Simulation summary

Within HSE06 + SOC, holes in LuSBr in Pmmn is found to have a Seebeck coefficient at 900 K and a carrier concentration of 1e+18 cm⁻³ of 667 uV/K, a Seebeck coefficient at 900 K and a carrier concentration of 1e+19 cm⁻³ of 470 uV/K, a Seebeck coefficient at 900 K and a carrier concentration of 1e+20 cm⁻³ of 280 uV/K and a Seebeck coefficient at 900 K and a carrier concentration of 1e+21 cm⁻³ of 132 uV/K. Within r²SCAN, Sr2Ca(BO3)2 in C2/m is found to have a theoretical lowest direct bandgap of 4.59 eV. Within r²SCAN+rVV10 with HSE06 band edges, Pd(111) on GeO2(110) (rutile structure) is found to have an Ec − EF at the interface of 0.91 eV. Within HSE, H2SiCO in P-62m is found to have a theoretical lowest direct bandgap of 5.72 eV. Within r²SCAN, Sr3Zn4Sn2 in C2/m is found to have an intensity reflection coefficient at 450 nm of 41 %, an intensity reflection coefficient at 550 nm of 52 %, an intensity reflection coefficient at 633 nm of 60 % and an intensity reflection coefficient at 650 nm of 61 %. Si2C3 in Imma (in the Ge2C3 lattice) was studied in rVV10, where its D(E) averaged from about 0.2 eV below to about 0.2 eV above EF equals 0.293 states/eV per atom. Within HSE, S_i migration in zinc oxide (ZnO) in P63mc (wurtzite, q = +2) is found to have a migration barrier within the (0 0 1) plane of 1.14 eV. Within r²SCAN, Hf2MnPd9 in P4/mmm is found to have a magnitude of the Mn spin magnetic moment with spin-orbit coupling of 4.26 μ_B and a total ms (with SOC) of 4.48 μB per formula unit. Sr3BiP in P21/c was studied in r²SCAN + SOC, where its energy separation of the spin-split valence bands equals 0.00 meV, its valence-band spin-splitting constant equals 0.00 eV Å, its spin-splitting energy ΔE (CB) equals 0.00 meV and its spin-splitting coefficient αCB equals 0.00 eV Å. Pt7Ni in Fm-3m was studied in GGA-PBEsol (remark: without LO-TO splitting), where its highest-frequency Γ mode without LO–TO splitting equals 214 cm^-1. Within r²SCAN+rVV10, RaClF in P4/nmm is found to have a conduction-band effective mass of 0.54 m₀. Within r²SCAN+rVV10, C22H28N6O8Zn in P-1 is found to have a hole effective mass at 3° from the b axis of 2.9 m₀ and an effective hole mass along a direction tilted 11° from the normal to the b–c plane of 28 m₀.